According to HSE06 hybrid DFT, alpha-lanthanum metaborate has a unit cell volume of 422.8 Å³ and a number of atoms in the cell of 40. According to r2SCAN+rVV10, MnSn3O8 (space group P21/c) has a unit cell volume (Z = 2) of 270.2 Å³ and a volume per atom of 11.26 Å³. According to r2SCAN meta-GGA, AgInLa$_2$S$_5$ (space group #36) has a unit cell volume (36 atoms) of 817.2 Å³. According to DFT (PBEsol), AgGa$_2$Ti (space group #187) has a unit cell volume of 63.97 Å³, a number of formula units Z of 1 and a volume per atom of 15.99 Å³.